DFT results

| crystal | space group | functional | result |
|---|---|---|---|
| B2 ScRu | Pm-3m | DFT (LDA) | volume of the conventional unit cell 30.75 Å³; number of formula units Z 1 |
| ErMgHg2 | Fm-3m | DFT (LDA) | unit-cell volume 332.6 Å³; number of atoms in the cell 16; volume per atom 20.79 Å³ |